Calculated properties

Compound; Symmetry; Functional; Remark; Result
Cu₄Ni₁₅Fe; P4/n, #85; r²SCAN; -; "unit cell volume 430.8 Å³; number of formula units Z 2"
ScHf₂N; P6₃/mmc, #194; r²SCAN; -; "volume of the conventional unit cell 141.4 Å³; number of formula units Z 2"
alpha-Zr; -; r²SCAN; -; "conventional cell volume 47.01 Å³; number of atoms in the cell 2; volume per atom 23.50 Å³"
Ga3Al2AsSb4; Imm2; GGA-PBEsol; -; "unit cell volume 550.2 Å³; number of formula units Z 2"
Zr₄YN₆; Cmcm, #63; r²SCAN; -; unit-cell volume (44 atoms) 561.4 Å³
ordered Hf₀.₅Zr₁.₅P; I4mm, #107; GGA-PBEsol; -; volume of the unit cell (12 atoms) 212.9 Å³
CsAuBrCl2; P4/mmm; r2SCAN+rVV10; -; unit cell volume (20 atoms) 611.4 Å³
CuLiO₂; C2/m, #12; GGA-PBE; -; volume of the conventional unit cell (8 atoms) 78.57 Å³
Zn₆PdNiRh₄; I4/mmm, #139; GGA-PBEsol; -; "unit-cell volume (24 atoms) 312.2 Å³; volume per atom 13.01 Å³"
NiPd₂Co₅; R3m, #160; GGA-PBEsol; -; "cell volume (hexagonal axes) 279.7 Å³; number of formula units Z 3"
BiRuPb₂O₆; P2₁/c, #14; GGA-PBEsol; not the ground state; "cell volume (20 atoms) 284.9 Å³; volume per atom 14.24 Å³"
ordered Cd₀.₇₅Zn₀.₂₅Te; Pmc2₁, #26; r²SCAN; -; cell volume (16 atoms) 535.9 Å³
SrSc2S3O; Cmc21; r²SCAN; -; "unit-cell volume 548.1 Å³; number of atoms in the cell 28; volume per atom 19.57 Å³"
Mg₄Ba₂SbAs₃; Cm, #8; GGA-PBEsol; -; "volume of the conventional unit cell 554.1 Å³; number of formula units Z 2"
Zn₂As₂O₇; P1̄, #2; MACE-MPA-0 (machine-learned potential); -; "unit cell volume (Z = 2) 277.6 Å³; volume per atom 12.62 Å³"
RhNiNd₂C₄; Pmm2, #25; r²SCAN; -; "unit cell volume 110.4 Å³; number of atoms in the cell 8; volume per atom 13.80 Å³"
K2PtH2; Fddd; r²SCAN; -; unit cell volume (Z = 8) 804.8 Å³
CuBiSrTe₃; Cmcm, #63; r2SCAN+rVV10; -; volume of the unit cell (Z = 4) 721.7 Å³
ordered Hg₀.₅Zn₀.₅S₀.₅Se₀.₅; R3m, #160; r2SCANh; -; unit cell volume (hexagonal axes, 24 atoms) 580.7 Å³
Mn₄WV₃; Pmmm, #47; GGA-PBEsol; -; "conventional cell volume 95.70 Å³; number of formula units Z 1"
GaCuNiPd; I4̄m2, #119; MACE-MPA-0 (machine-learned potential); -; "cell volume V 104.3 Å³; number of atoms in the cell 8"
Ga₄OSe₅; P1, #1; r²SCAN; -; "cell volume 240.4 Å³; number of atoms in the cell 10"
SnHgEr; F4̄3m, #216; SevenNet-0 (machine-learned potential); -; unit cell volume (Z = 4) 325.9 Å³
SnFe₅; P3̄m1, #164; SOGGA11; -; unit-cell volume (6 atoms) 82.72 Å³